With DFT-HSE06, we obtain for CaIrSn in P4/nmm a volume of the conventional unit cell (6 atoms) of 138.5 Å³ and a volume per atom of 23.09 Å³.
Calculations on WZ InAs with LAK yield a volume of the conventional unit cell (Z = 2) of 120.1 Å³.
With DFT-r2SCAN, we obtain for rhombohedral Pb2Y2ZnW2O12 in R-3, No. 148 a volume of the conventional unit cell (hexagonal axes) of 721.1 Å³ and a number of formula units Z of 3.
With MACE-MPA-0+D3(BJ) (machine-learned potential), we obtain for tetragonal Hf4Sn2SiGeO16 in P-4m2, No. 115 a volume of the conventional unit cell of 295.4 Å³ and a number of formula units Z of 1.
With DFT-r2SCAN, we obtain for orthorhombic BaCu2Si in Pmmn, No. 59 a volume of the conventional unit cell (8 atoms) of 169.0 Å³.
With PET-OMat-S (machine-learned potential), we obtain for inverse perovskite Sc3InN a volume of the conventional unit cell of 89.49 Å³ and a number of formula units Z of 1.
Calculations on monoclinic Cd4ZnSe4Te in C2, No. 5 with SevenNet-0 (machine-learned potential) yield a volume of the conventional unit cell of 594.6 Å³ and a number of formula units Z of 2.
Calculations on orthorhombic Mn2FeGe3 in Cmmm, No. 65 with DFT-r2SCAN yield a volume of the conventional unit cell of 178.3 Å³ and a number of atoms in the cell of 12.
With PET-MAD-S 1.6 (machine-learned potential), we obtain for In4Au3P7 in R3m a volume of the conventional unit cell (hexagonal axes, Z = 3) of 987.7 Å³.
With DFT-r2SCAN, we obtain for tetragonal CeMg2Ge2 in P4/mmm, No. 123 a volume of the conventional unit cell (Z = 1) of 108.9 Å³.
With r²SCAN+SOC, we obtain for tetragonal TaCoGe in P4/nmm, No. 129 a volume of the conventional unit cell of 83.71 Å³ and a number of atoms in the cell of 6.
With DFT-HSE06, we obtain for AgCuAl2S4 in I-42m a volume of the conventional unit cell of 319.0 Å³, a number of formula units Z of 2 and a volume per atom of 19.94 Å³.
With PET-MAD-S 1.6 (machine-learned potential), we obtain for Sr2Ag2SeTeF2 in P4mm a volume of the conventional unit cell of 172.5 Å³, a number of atoms in the cell of 8 and a volume per atom of 21.56 Å³.
Calculations on hexagonal Re10OsC3N2 in P-6m2, No. 187 with DFT-r2SCAN yield a volume of the conventional unit cell of 186.2 Å³ and a number of atoms in the cell of 16.
Calculations on alpha-cristobalite SiO2 in P4_12_12, No. 92 with DFT (LDA) yield a volume of the conventional unit cell of 165.1 Å³ and a number of formula units Z of 4.
With MACE-MPA-0 (machine-learned potential), we obtain for rhombohedral MgTi4O8 in R-3m, No. 166 a volume of the conventional unit cell (hexagonal axes) of 452.7 Å³ and a number of atoms in the cell of 39.
Calculations on tetragonal KNaS in P4/nmm, No. 129 with DFT-HSE06 yield a volume of the conventional unit cell (6 atoms) of 169.1 Å³.
With r²SCAN+D3(BJ)-ATM, we obtain for Ba2CaTaSe6 in C2/m a volume of the conventional unit cell (20 atoms) of 574.5 Å³.
Calculations on monoclinic Si6GeSn5 in Cm, No. 8 with DFT (LDA) yield a volume of the conventional unit cell (Z = 2) of 639.7 Å³ and a volume per atom of 26.66 Å³.
Calculations on Ag5IO6 in R-3c with DFT-PBEsol yield a volume of the conventional unit cell (hexagonal axes, Z = 6) of 961.2 Å³.
With DFT-PBEsol, we obtain for tetragonal Ti4Ru3In in P4/mmm, No. 123 a volume of the conventional unit cell (Z = 1) of 120.9 Å³.
Calculations on orthorhombic GaAl3N4 in Pmm2, No. 25 with DFT-PBE yield a volume of the conventional unit cell (8 atoms) of 87.38 Å³.
With DFT (LDA), we obtain for trigonal HfWCN in P31m, No. 157 a volume of the conventional unit cell of 129.5 Å³ and a number of formula units Z of 3.
Calculations on SiH2Cl2 in Cmcm with r²SCAN+D4 yield a volume of the conventional unit cell of 418.2 Å³ and a number of formula units Z of 4.
Calculations on CrPt4Pd3 in I4/mmm with DFT-PBEsol yield a volume of the conventional unit cell (16 atoms) of 231.6 Å³.
With r²SCAN+D3(BJ)-ATM, we obtain for orthorhombic TiIrCu in Cmcm, No. 63 a volume of the conventional unit cell (Z = 4) of 172.1 Å³ and a volume per atom of 14.34 Å³.
With DFT-r2SCAN, we obtain for tetragonal Rh4NiPtZn6 in I4/mmm, No. 139 a volume of the conventional unit cell of 317.9 Å³, a number of formula units Z of 2 and a volume per atom of 13.25 Å³.
With r²SCAN+rVV10, we obtain for monoclinic MgMoO4 in C2/c, No. 15 a volume of the conventional unit cell (Z = 4) of 278.9 Å³.
With DFT-r2SCAN, we obtain for hexagonal SrTh3Si8 in P6/mmm, No. 191 a volume of the conventional unit cell of 250.4 Å³ and a number of atoms in the cell of 12.
With DFT-HSE06, we obtain for α-Na2UO4 a volume of the conventional unit cell (14 atoms) of 195.5 Å³.
Calculations on orthorhombic BaCa7Br8F8 in Cmm2, No. 35 with vdW-DF3-opt2 yield a volume of the conventional unit cell of 977.3 Å³ and a number of formula units Z of 2.
Calculations on CsGaS2-mC16 with DFT-r2SCAN yield a volume of the conventional unit cell (Z = 4) of 505.4 Å³.